Computed values

## ScCu3Ga2O6 (scandium copper gallium oxide) (space group P-3m1)
PET-MAD-S 1.6 (machine-learned potential) results
cell volume V: 138.2 Å³
number of formula units Z: 1

## H2LaO4Yb (space group Pm)
DFT-HSE06 results
conventional cell volume: 93.97 Å³
number of formula units Z: 1

## MgCdSe2 (magnesium cadmium selenide) (space group P3m1)
PET-OMat-S (machine-learned potential) results
volume of the unit cell: 113.6 Å³
number of formula units Z: 1
volume per atom: 28.40 Å³

## CsPb2F5 (cesium lead fluoride) (space group P-3m1)
DFT-HSE06 results
conventional cell volume (Z = 1): 168.3 Å³

## Co-Pt-Mn compound Co4PtMn3 (space group R3m)
DFT-r2SCAN results
remark: doubtful
cell volume V (hexagonal axes, 24 atoms): 313.9 Å³

## zirconium orthosilicate (ZrSiO4) (space group P21/c)
PBE+D3(BJ)-ATM results
cell volume (12 atoms): 121.8 Å³

## Cr5Te4Se4 (space group C2/m)
DFT-r2SCAN results
unit cell volume: 607.9 Å³
number of formula units Z: 2

## LuF3 (space group P-3m1)
DFT (LDA) results
unit cell volume (4 atoms): 52.58 Å³

## Ni3Ge (nickel germanide) (space group P63/mmc)
r2SCAN+rVV10 results
unit-cell volume (8 atoms): 87.39 Å³

## NaNbS2 (sodium niobium sulfide) (space group P63/mmc)
DFT-r2SCAN results
conventional cell volume: 142.4 Å³
number of formula units Z: 2

## LiFe2F6 (space group P42nm)
r2SCAN+U results
unit cell volume (18 atoms): 202.1 Å³
volume per atom: 11.23 Å³

## Hf3TiP4 (hafnium titanium phosphide) (space group P3m1)
SevenNet-l3i5 (machine-learned potential) results
cell volume V: 140.0 Å³
number of formula units Z: 1

## Cr-Pt-Ag compound CrPt2Ag (space group P4/mmm)
DFT-HSE06 results
conventional cell volume (Z = 1): 61.42 Å³

## Sc-Zn-Pd compound Sc2ZnPd (space group Fm-3m)
DFT-HSE06 results
cell volume (Z = 4): 294.9 Å³
volume per atom: 18.43 Å³

## AgInSTe (space group Cc)
vdW-DF-C09 results
volume of the conventional unit cell: 457.3 Å³
number of atoms in the cell: 16
volume per atom: 28.58 Å³

## RaBaO2 (radium barium oxide) (space group Fd-3m)
DFT-r2SCAN results
unit cell volume: 1433 Å³
number of atoms in the cell: 64
volume per atom: 22.39 Å³

## Ni-Au compound Ni3Au (space group P63/mmc)
mBEEF results
unit cell volume: 98.05 Å³
number of atoms in the cell: 8

## NaLiS2 (sodium lithium sulfide) (space group P-6m2)
DFT-r2SCAN results
cell volume: 81.16 Å³
number of atoms in the cell: 4

## CoPtSn8 (space group C222)
N12 results
cell volume V (20 atoms): 445.4 Å³

## Sc-Os-Cu-Be compound Sc3Os3Cu2Be (space group C2/m)
DFT-r2SCAN results
cell volume V (36 atoms): 553.7 Å³

## LuO7Si2Y (space group C2)
DFT-PBEsol results
conventional cell volume: 280.5 Å³
number of atoms in the cell: 22

## Zr-Mn-Zn compound ZrMnZn4 (space group F-43m)
HSE12s results
remark: doubtful
volume of the unit cell (24 atoms): 399.4 Å³

## Zr2Ga (space group I4/mcm)
MACE-MPA-0 (machine-learned potential) results
volume of the unit cell (12 atoms): 244.1 Å³
volume per atom: 20.34 Å³

## Cs4AuLiAs2 (space group C2/m)
AM05 results
unit cell volume: 581.7 Å³
number of atoms in the cell: 16